Simulation summary

[optPBE-vdW] Al2In (C2/m): unit-cell volume = 127.2 Å³, number of formula units Z = 2
[GGA-PBE] HfTi2N3 (P2/m): volume of the unit cell = 124.4 Å³, number of atoms in the cell = 12
[optB88-vdW] K2O (Pnma): volume of the conventional unit cell = 239.2 Å³, number of atoms in the cell = 12, volume per atom = 19.93 Å³
[r2SCAN+rVV10] Sc3In3TiSe8 (R-3m): conventional cell volume (hexagonal axes, 45 atoms) = 1140 Å³
[DFT-LDA] WO2F2 (Cmcm): unit cell volume (Z = 4) = 239.5 Å³
[EAM (force field)] AgAl4 (I4/mmm): volume of the unit cell (10 atoms) = 166.4 Å³
[rev-vdW-DF2] Ge2SSe (Pmn21): cell volume = 178.5 Å³, number of formula units Z = 2
[r2SCAN meta-GGA] Sc4TiZn5 (P4/mmm): conventional cell volume = 178.4 Å³, number of atoms in the cell = 10
[SevenNet-l3i5 (machine-learned potential)] HfSnO4 (Pmma): unit-cell volume = 361.2 Å³, number of atoms in the cell = 12
[SevenNet-0 (machine-learned potential)] CeMn2Si2 (I4/mmm): unit cell volume (10 atoms) = 161.6 Å³
[MACE-MPA-0 (machine-learned potential)] In2PN (P-4m2): volume of the conventional unit cell = 81.82 Å³, number of atoms in the cell = 4
[HSE06 hybrid DFT] LaFeGe3 (I4mm): unit-cell volume (10 atoms) = 185.1 Å³, volume per atom = 18.51 Å³